DFT results

According to r2SCAN meta-GGA, BaGa2 (Imma) has a bulk modulus of 38 GPa.